Calculated properties

## CrPS [P213]
DFT (r2SCAN) results
mean atomic volume: 16 Å3/atom